Simulation summary

We ran r²SCAN+D3(BJ) on NaOsOCl4 (C2/m) and found that its volume of the conventional unit cell is 289.7 Å³, its number of formula units Z is 2 and its volume per atom is 20.69 Å³. When MgCd2O3 (P3m1) is calculated with PET-OMat-S (machine-learned potential), the volume of the conventional unit cell is 92.39 Å³ and the number of atoms in the cell is 6. We ran DFT-PBEsol on HfRu2P2 (I4/mmm) and found that its volume of the conventional unit cell (10 atoms) is 142.6 Å³ and its volume per atom is 14.26 Å³. We ran r²SCAN+rVV10 on SrLa2Y4NiBi5S2 (R3m) and found that its volume of the conventional unit cell (hexagonal axes, Z = 3) is 1294 Å³. We ran PET-OMat-S (machine-learned potential) on Mg2GeSiP4 (I-4) and found that its volume of the conventional unit cell is 350.3 Å³ and its number of atoms in the cell is 16. We ran r²SCAN+rVV10 on NiSeS (Pmn21) and found that its volume of the conventional unit cell (Z = 2) is 101.2 Å³. When NaAlSiO4 (C2) is calculated with DFT-PBEsol, the volume of the conventional unit cell (Z = 6) is 565.9 Å³. When ThCo2 (P6/mmm) is calculated with r²SCAN+rVV10, the volume of the conventional unit cell is 52.09 Å³ and the number of formula units Z is 1. When LaNi2Cu (R-3m) is calculated with DFT (r2SCAN), the volume of the conventional unit cell (hexagonal axes, 12 atoms) is 209.8 Å³ and the volume per atom is 17.48 Å³. We ran DFT-PBE on Ce2Al7Sb10 (P-4m2) and found that its volume of the conventional unit cell is 559.7 Å³ and its number of formula units Z is 1. We ran DFT (r2SCAN) on Rh3Ag (Cmmm) and found that its volume of the conventional unit cell is 116.0 Å³ and its number of formula units Z is 2. We ran r²SCAN+rVV10 on Mg3Br4Cl2 (C2/c) and found that its volume of the conventional unit cell is 905.0 Å³, its number of formula units Z is 4 and its volume per atom is 25.14 Å³. When Tl2Pt2O7 pyrochlore is calculated with DFT (r2SCAN), the volume of the conventional unit cell (88 atoms) is 1058 Å³. When AgCu3 (Pmmm) is calculated with DFT (LDA), the volume of the conventional unit cell (4 atoms) is 49.22 Å³. We ran DFT-PBE on Al3GaN4 (P3m1) and found that its volume of the conventional unit cell is 174.6 Å³ and its number of atoms in the cell is 16. We ran DFT (r2SCAN) on Th2AsTe2 (Cmcm) and found that its volume of the conventional unit cell is 635.4 Å³, its number of formula units Z is 4 and its volume per atom is 31.77 Å³.